Simulation summary

CoPS₃ (cobalt phosphorus trisulfide) in C2, monoclinic was studied in rVV10 (remark: not the ground state), where its unit cell volume (20 atoms) equals 359.6 Å³.

Ba1 O3 Pd1 in P6₃/mmc, hexagonal was studied in DFT (r2SCAN), where its unit cell volume (Z = 4) equals 281.4 Å³ and its volume per atom equals 14.07 Å³.

Within PBE0, C2 K1 Nd1 O6 in Pmn2₁, orthorhombic is found to have a unit cell volume (Z = 4) of 548.0 Å³ and a volume per atom of 13.70 Å³.

Within r²SCAN+rVV10, Cl1 Fe1 Gd1 in P-3m1, trigonal is found to have a unit cell volume of 134.2 Å³ and a number of atoms in the cell of 6.

Within MACE-MPA-0 (machine-learned potential), Al2 In4 N1 Sb5 in Pm, monoclinic is found to have a unit cell volume of 359.0 Å³ and a number of atoms in the cell of 12.

Within DFT (r2SCAN), Au1 Bi1 O2 in C2/m, monoclinic is found to have a unit cell volume (16 atoms) of 290.2 Å³.

Os2 Re1 Si2 Y1 in Cmmm, orthorhombic was studied in optB86b-vdW, where its unit cell volume equals 196.9 Å³ and its number of atoms in the cell equals 12.

GdRhGa in Pnma was studied in PBE+U, where its unit cell volume equals 235.8 Å³ and its number of formula units Z equals 4.

Within DFT (r2SCAN), CsICl₂ (caesium dichloroiodide) in R-3m, rhombohedral is found to have a unit cell volume (hexagonal axes, 12 atoms) of 435.2 Å³.

Fe3 H1 in P-4m2, tetragonal was studied in DFT (r2SCAN), where its unit cell volume (Z = 2) equals 76.08 Å³ and its volume per atom equals 9.510 Å³.

Within PET-OMat-S+D3(BJ) (machine-learned potential), HfZrSn2Se8 in C2 is found to have a unit cell volume of 715.2 Å³, a number of formula units Z of 2 and a volume per atom of 29.80 Å³.

Li1 Pt2 Sn3 in P6₃/mmc, hexagonal was studied in DFT (r2SCAN), where its unit cell volume (Z = 2) equals 228.8 Å³.

Cu2 Sr1 Te2 in P-3m1, trigonal was studied in SevenNet-l3i5 (machine-learned potential), where its unit cell volume equals 130.1 Å³, its number of formula units Z equals 1 and its volume per atom equals 26.03 Å³.

As1 Ga1 In1 N1 in Pmn2₁, orthorhombic was studied in MS1, where its unit cell volume (8 atoms) equals 151.4 Å³.

Within MACE-MPA-0 (machine-learned potential), ZrTi2HfN4 in P4mm is found to have a unit cell volume of 87.44 Å³ and a number of atoms in the cell of 8.

Mo3 Nb1 O8 in Cmmm, orthorhombic was studied in DFT-PBEsol, where its unit cell volume equals 265.7 Å³, its number of formula units Z equals 2 and its volume per atom equals 11.07 Å³.

Within RPBE, bcc antimony is found to have a unit cell volume of 55.73 Å³ and a number of atoms in the cell of 2.

H1 I1 Se1 Sr1 in P6₃mc, hexagonal was studied in r²SCAN+rVV10, where its unit cell volume (Z = 2) equals 250.1 Å³ and its volume per atom equals 31.26 Å³.

PtAs2O6 in P-31m was studied in DFT (r2SCAN), where its unit cell volume (Z = 1) equals 96.75 Å³.

Within r²SCAN+rVV10, Ag2 Ge1 Te4 Tl2 in Fmm2, orthorhombic is found to have a unit cell volume of 1066 Å³ and a number of atoms in the cell of 36.

K1 N6 Sr2 Ta1 Ti2 in P4/nmm, tetragonal was studied in DFT (r2SCAN), where its unit cell volume (Z = 2) equals 366.7 Å³ and its volume per atom equals 15.28 Å³.

Within r²SCAN+rVV10, Al1 Cu1 Ge1 Se4 in I-4, tetragonal is found to have a unit cell volume of 321.2 Å³ and a number of atoms in the cell of 14.

Tl2FeGaF7 in Imma was studied in PBE+U, where its unit cell volume equals 726.0 Å³, its number of formula units Z equals 4 and its volume per atom equals 16.50 Å³.

Within DFT (r2SCAN), Co1 Hf1 P1 in Pnma, orthorhombic is found to have a unit cell volume (Z = 4) of 160.7 Å³.

Cd1 Mn1 O2 Se2 Sr2 in Cm, monoclinic was studied in DFT (r2SCAN), where its unit cell volume equals 355.6 Å³ and its number of formula units Z equals 2.

MnGe3O8 in Immm was studied in DFT (r2SCAN), where its unit cell volume equals 223.0 Å³ and its number of atoms in the cell equals 24.

Ge2 O6 Pb1 Sr1 in Fm-3m, cubic was studied in WC, where its unit cell volume equals 449.7 Å³ and its number of atoms in the cell equals 40.

Within DFT (LDA), Sc (scandium) in R-3m, rhombohedral is found to have a unit cell volume (hexagonal axes) of 202.1 Å³ and a number of atoms in the cell of 9.

Within DFT-PBEsol, SnGe in P-6m2 is found to have a unit cell volume (8 atoms) of 229.0 Å³.

Co1 Ni2 Pt1 Si4 in Pm, monoclinic was studied in PET-OMat-S (machine-learned potential), where its unit cell volume (Z = 1) equals 102.8 Å³.

Ba1 Ir2 O6 in P-31m, trigonal was studied in MACE-MPA-0 (machine-learned potential), where its unit cell volume (Z = 1) equals 143.2 Å³.

BeSe (beryllium selenide) in P4₂/mnm, tetragonal was studied in SCAN, where its unit cell volume equals 143.6 Å³, its number of formula units Z equals 4 and its volume per atom equals 17.96 Å³.